Simulation summary

## Ti₆O (P3̄1m)
HSE06 results
density of states within about 0.2 eV of the Fermi energy: 0.460 states/eV per atom

## Tl₂Pb₂NpO₆ (C2/m)
r2SCAN results
Np local moment: 1.00 μB

## NbCuIn (I4mm)
r2SCAN results
bulk modulus: 140 GPa

## BaNi2Si (Pmmn)
r2SCAN results
electron-phonon interaction constant λel-ph: 0.23
percentage of the electron-phonon coupling constant λ from the three lowest branches: 20 %
superconducting transition temperature: 0.00 K
Tc (anisotropic): 0.00 K
γ (with electron-phonon mass enhancement): 4.7 mJ/(K² mol of formula units)
total density of states at EF (spin up + spin down): 0.40 per eV per atom

## La₂AgAuSn₂ (P3m1)
r2SCAN results
Ag-site Vzz: 8.64 ×10²¹ V/m²
quadrupole asymmetry parameter for silver: 0.00

## Ba2Ge (Pnma), Ge vacancy
DD-RSH-CAM results
remark: further charges may be stable
ε(2+/+) − Ev: 0.18 eV
Ec − ε(2+/+): 0.01 eV
ε(+/0) − Ev: 0.19 eV
Ec − ε(+/0): 0.00 eV

## LiTiPdTl (F4̄3m)
PBEsol results
remark: doubtful
static relative permittivity: 34.3

## Ti₀.₅₈Hf₀.₃₇Ge₀.₀₅O₂ glass
r2SCAN+rVV10 results
remark: a learned potential made the glass
minimum thermal conductivity at room temperature (Cahill-Pohl model): 1.0 W/(m K)
Cahill minimum lattice thermal conductivity κ_min at high temperature: 1.1 W/(m K)
longitudinal sound velocity vl: 5.17 km/s
vT: 2.71 km/s

## Sc4As3 (I-43d)
r2SCAN results
V/N: 19.6 Å³/atom

## RbNiUS₃ (Cmcm)
r2SCAN results
abs(m_spin) on Ni (SOC): 0.68 μB
abs(m_spin) on U (SOC): 1.60 μB
total spin magnetization with SOC: 0.91 μB per formula unit

## PuI₂Br (Immm)
r2SCAN+rVV10 results
electron effective mass m*: 6.00 m_0

## Zn₀.₇Ga₀.₃O₁.₁₅ glass
r2SCAN with HSE06's shift results
remark: a learned potential made the glass
RI at 633 nm: 1.987

## neodymium sesquitelluride (Nd₂Te₃) (Pnma)
r2SCAN+rVV10 results
me* along c: 0.37 m_0
effective electron mass in the b direction: 0.37 m_0
electron effective mass along the a axis: 0.42 m_0

## AuSn₂In (P4/mmm)
r2SCAN results
V/N: 24.0 Å³/atom

## Mg2ZnI6 (C2/m)
PET-OMat-S+D3(BJ) (machine-learned potential) results
lowest ω_opt(Γ) (< 0 if imaginary): 44.15 cm⁻¹

## Mg₂Mo₃O₈ (P6₃mc), (112̄0) facet
r2SCAN+U results
surface energy γ: 1.49 J m-2

## Cs₅Nb₂S₄Br₉ (Immm)
r2SCAN+rVV10 results
vibrational free energy at 50 K: 24 meV/atom
vibrational free energy at 100 K: 16 meV/atom
vibrational free energy at 200 K: -13 meV/atom
vibrational free energy at 298 K: -53 meV/atom
vibrational free energy at 600 K: -219 meV/atom
vibrational free energy at 1000 K: -498 meV/atom

## K₂TlCl₃ (Immm), biaxially strained by +0.5% in the (100) plane
HSE06+BSE results
remark: doubtful: the k-points may have missed a band edge, or a crossing of bands
binding energy Eb of the lowest-energy direct exciton: 1.220 eV
EX (lowest bright state): 3.714 eV
n_BSE(589 nm): 1.993

## Mg₅Hf₃ (P4/mmm)
r2SCAN results
elastic shear modulus: 22.6 GPa
Young's modulus E: 59.2 GPa
Poisson ratio (ν): 0.31
D_calc: 6.09 g/cm3
B: 46.8 GPa
universal anisotropic index: 7.8

## Ni3In2Sn (P6/mmm)
r2SCAN results
width of the photon-energy range with hyperbolic dispersion: 0.00 eV
average interband contribution to Im(ε) in the 800–2500 nm range: 30

## K₂HgNp₃O₁₂ (C2/m)
r2SCAN results
me* (DOS): 19 m_0
effective density of states for electrons at room temperature: 2.1e+21 cm^-3
energy difference from the first conduction band to the next with the same spin: 0.01 eV
energy separation to the opposite-spin conduction band minimum: 0.02 eV
DOS effective mass m*_DOS (holes): 19 m_0
effective density of states for holes at room temperature: 2.1e+21 cm^-3

## dysprosium chromate zircon, (101) facet, top layer O, then CrO and O
r2SCAN results
surface energy γ: 0.93 J m-2

## Dy₂OS₂ (P2₁/c), F incorporated on the O sublattice, defect formation energy minimized over growth conditions
r2SCAN with HSE06 band edges results
remark: further charges may be stable
midgap formation energy: -0.38 eV

## inverse Heusler Fe₂CoGa, (110) facet
r2SCAN results
surface energy γ: 1.95 J m-2